First-principles data

Crystal, Space group, Functional, High-frequency dielectric constant ε_∞ (r2SCAN)
vacancy-ordered double perovskite Rb₂HfBr₆, -, r²SCAN, 3.31
CsScSn2O6, P-31m, r²SCAN, 2.98
Cd2 Rb1 Sb3 Zn2, P6₃/mmc, r²SCAN, 13.28
Ba2PbHfO6, Fm-3m, r²SCAN, 4.64